First-principles data

Crystal	Symmetry	System	Functional	Remark	Result
CsHoS₂	#166	-	r2SCAN+rVV10	-	average Cs vibrational frequency ωav 67 cm⁻¹; average Ho vibrational frequency ωav 106 cm⁻¹; average S vibrational frequency ωav 222 cm⁻¹
Sc₆Te₂S	#12	-	r²SCAN	-	g(EF) 0.71 per eV per atom
TiMo₅Al₂	#115	-	GGA-PBEsol	-	calculated energy gap 0.00 eV
NiAs-type magnesium selenide	-	n-type conduction	r2SCAN+SOC	-	peak relaxation-time-normalized power factor at 300 K 16 ×10¹⁰ W/(m K² s); peak relaxation-time-normalized power factor at 600 K 53 ×10¹⁰ W/(m K² s); peak relaxation-time-normalized power factor at 900 K 97 ×10¹⁰ W/(m K² s)
C₁₆H₂₀F₁₂O₄	#2	-	r2SCAN+rVV10	-	average QTAIM charge of C 0.74 e; average QTAIM charge of H 0.04 e; average QTAIM charge of O -1.12 e; average QTAIM charge of F -0.67 e
La₈Rh₅Ag	#82	Cu_Rh defect (site 2 of 2), 1 in 10	GGA-PBEsol	doubtful	energy of substitution 1.46 eV
BaNi2Si	Pmmn	-	r²SCAN	-	ωp 3.6 eV; Fermi-surface rms of the electron group velocity 0.50 ×10⁶ m/s; logarithmic average phonon frequency ω_log 15 meV; coupling-weighted RMS phonon energy 21 meV; λ⟨ω²⟩ 99 meV²; phonon energy at which the cumulative electron-phonon coupling λ(ω) reaches half its total 16 meV
C8H7KS2	P21/c	-	r2SCAN+rVV10	-	energy above the ground-state hull 136 meV/atom; cohesive energy Ec 4.86 eV/atom; mass density 1.52 g/cm3
V₂Cu₃Sb₄	#194	-	r²SCAN	-	vibrational Helmholtz free energy at 50 K 26 meV/atom; vibrational Helmholtz free energy at 100 K 21 meV/atom; vibrational Helmholtz free energy at 200 K -2 meV/atom; vibrational Helmholtz free energy at 298 K -36 meV/atom; vibrational Helmholtz free energy at 600 K -184 meV/atom; vibrational Helmholtz free energy at 1000 K -440 meV/atom
Ru₂FeSi	#123	-	r²SCAN	-	formation energy per atom -0.42 eV/atom
Ca₂InN	#63	-	LDA	-	modulus of rigidity (G) 36 GPa; Young's modulus (Y) 89 GPa
Sr₆Pt₂Au	#162	-	BLYP	-	electronic DOS in a window of about ±0.2 eV centered on the Fermi energy 0.536 states/eV per atom
KAgZrTe₃	#63	-	r2SCAN+rVV10	-	modulus of rigidity (G) 18 GPa; Young's modulus (Y) 46 GPa
P6₃/m Nb₃Se₄(101̄0)/P3̄1m CdAs₂O₆(101̄0)	-	-	r2SCAN+rVV10	-	minimum atom–atom distance between film and substrate 1.91 angstrom; interface dipole barrier -2.69 eV
Na8Sb2Se	Immm	-	r2SCAN+rVV10	-	electron effective mass 0.15 m₀
BaNi2Al3	Cmcm	-	r²SCAN	-	Ba-5d N(EF) per eV per Ba atom 0.56; Ni-3d N(EF) per eV per Ni atom 0.43; Al-3p N(EF) per eV per Al atom 0.33
KPb₄O₈	#8	-	r²SCAN	-	calculated energy gap 0.00 eV
(100) La₂Pd₂O₅ surface	#84	-	r²SCAN	-	surface energy σ 1.17 J/m2
Ba3Ga3TaSi2O14	P321	-	r²SCAN	-	modulus of rigidity (G) 49 GPa; Young's modulus (Y) 126 GPa
CoPdNi₄	#65	-	LDA	-	net magnetic moment μ 0.77 μB/atom
ordered MgTe₀.₇₅Se₀.₂₅	#186	-	GGA-PBEsol	-	highest Γ-point phonon frequency of the simulation cell 284.5 cm⁻¹; mixing energy relative to MgTe and MgSe in the P63mc structure 7.299 meV/atom
CaRhSb₂	#129	-	r²SCAN	-	g(EF) 0.56 per eV per atom
LaRhNiGa2	P4/nmm	-	GGA-PBEsol	-	formation energy per atom -0.71 eV/atom
Sc₃Pd₅In	#193	-	r²SCAN	-	unscreened free-carrier plasma energy ħω_p 3.67 eV; minimum unscreened ħω_p over polarizations 3.59 eV; ħω of the lowest plasmon 10.83 eV; −Re(ε)/Im(ε) at a wavelength of 633 nm 0.21; solar absorptance αs (opaque) 39 %; luminous transmittance of a 10 nm thick film 38 %